First-principles data

crystal & symmetry & functional & result \\
\hline
Na₂Zn₃S₄ & Ibam & r²SCAN+rVV10 & unit cell volume (36 atoms) 729.4 Å³; volume per atom 20.26 Å³ \\
8H-carborundum & - & GFN1-xTB (tight binding) & unit cell volume 180.5 Å³; number of formula units Z 8 \\
VMnSe₅ & P2₁/m & rVV10 & unit cell volume (Z = 2) 304.7 Å³ \\
Au₂Ga₂Bi & P-3m1 & r2SCAN meta-GGA & unit cell volume (5 atoms) 110.3 Å³ \\
Ba₂AsBr & R-3m & r2SCAN meta-GGA & unit cell volume (hexagonal axes) 467.9 Å³; number of atoms in the cell 12 \\
Ca2SrUO6 & R-3 & PBEsol+U+D4 & unit cell volume (hexagonal axes, Z = 3) 461.1 Å³ \\
LiIn & Fd-3m & r2SCAN meta-GGA & unit cell volume (16 atoms) 316.0 Å³ \\
Ca2Pb4Se3S3 & Pmmm & r2SCAN meta-GGA & unit cell volume (12 atoms) 325.9 Å³ \\
SnGe3Si6 & Imm2 & BEEF-vdW & unit cell volume 455.2 Å³; number of atoms in the cell 20; volume per atom 22.76 Å³ \\
mercury indium selenide & I-4 & DFT-LDA & unit cell volume 378.3 Å³; number of atoms in the cell 14 \\
LiNp₄O₁₂ & P-1 & r²SCAN+U & unit cell volume (17 atoms) 262.6 Å³ \\
Hg₂BeSeTe₂ & I-4m2 & DFT (PBEsol) & unit cell volume (12 atoms) 339.1 Å³ \\
CdGa₄Sb₄Se & Imm2 & r²SCAN+rVV10 & unit cell volume (20 atoms) 568.0 Å³ \\
MgCrMn2B4 & Pmmm & DFT (PBEsol) & unit cell volume (Z = 1) 71.05 Å³ \\
TiNi5 & Cmmm & r2SCAN meta-GGA & unit cell volume 133.3 Å³; number of formula units Z 2 \\
NbMo₂SiN₂ & P4mm & TM & unit cell volume (Z = 1) 72.84 Å³; volume per atom 12.14 Å³ \\
Nb₂Zr₂N₃ & I4/mmm & PET-OMat-S (machine-learned potential) & unit cell volume 181.0 Å³; number of formula units Z 2 \\
TiFe₁₄Co₂₆Ni₄Cu₂Ga₁₆Ge & Pm & r2SCAN meta-GGA & unit cell volume (Z = 1) 747.5 Å³ \\
RbCaSbCl6 & P312 & DFT (PBEsol) & unit cell volume 298.0 Å³; number of formula units Z 1 \\
PdRuGe & P6₃/mmc & vdW-DF3-opt1 & unit cell volume (6 atoms) 85.01 Å³ \\
MoWO₅ & I4mm & SevenNet-l3i5 (machine-learned potential) & unit cell volume (Z = 2) 267.6 Å³ \\
RhIr₂SnB & P4/mbm & r2SCAN meta-GGA & unit cell volume (10 atoms) 142.7 Å³ \\
MgVO₃ & I4₁/amd & r²SCAN+U & unit cell volume (40 atoms) 555.6 Å³ \\
W3P2N & P-62c & SevenNet-l3i5 (machine-learned potential) & unit cell volume 151.9 Å³; number of formula units Z 2; volume per atom 12.66 Å³ \\